Calculated properties

Calculations on MoTi3Si2 (space group Fmm2, no. 42) (-1% uniaxial strain along [010]) with MACE-MPA-0 (machine-learned potential) yield a lowest q = 0 optical phonon frequency ν_opt (minus sign if imaginary) of 105.5 cm^-1.
Calculations on Zn3CaTe4 (space group P-4m2, no. 115) with PET-OMAD-S (machine-learned potential) yield a lowest q = 0 optical phonon frequency ν_opt (minus sign if imaginary) of 19.01 cm^-1.
Calculations on InNaSe2 (space group P-3m1, no. 164) (-3% biaxial strain in the (0001) plane) with PBEsol yield a lowest q = 0 optical phonon frequency ν_opt (minus sign if imaginary) of 108.9 cm^-1.
With AM05+SOC, we obtain for antiperovskite SnCa3O (-4.5% uniaxial strain along [111]) a lowest q = 0 optical phonon frequency ν_opt (minus sign if imaginary) of 109.3 cm^-1.
With PBEsol, we obtain for InCu2 (space group Fd-3m, no. 227) a lowest q = 0 optical phonon frequency ν_opt (minus sign if imaginary) of 64.89 cm^-1.
With HSE12s, we obtain for BiCd3ClI2 (space group Pm, no. 6) a lowest q = 0 optical phonon frequency ν_opt (minus sign if imaginary) of 21.16 cm^-1.
With PET-MAD-S 1.6+D3(BJ) (machine-learned potential), we obtain for GaIn3N2As2 (space group Cm, no. 8) (-0.5% biaxial strain in the (010) plane) a lowest q = 0 optical phonon frequency ν_opt (minus sign if imaginary) of 53.40 cm^-1.
Calculations on TiCsO6I (space group P312, no. 149) (-3% biaxial strain in the (0001) plane, other dimensions held) with r²SCAN yield a lowest q = 0 optical phonon frequency ν_opt (minus sign if imaginary) of 60.25 cm^-1, a mean electronic dielectric constant ε∞ of 3.326, a n∞ (orientational average) of 1.824 and a ne − no of -0.303.